Calculated properties

Calculations on AlCuLa2 [Imm2] with DFT-r2SCAN yield an electrons per atom (filled shells, Al 3p) of 2.1 and a band centre from the Fermi level (filled shells, Al 3p) of -1.89 eV.
With DFT-r2SCAN, we obtain for CoIrLa6Mg2 [I4/m] an elastic constant (C11) of 64.2 GPa, an elastic constant (C12) of 28.1 GPa, an elastic constant (C13) of 30.1 GPa, an elastic constant (C33) of 66.4 GPa, an elastic constant (C44) of 6.0 GPa and an elastic constant (C16) of 1.3 GPa.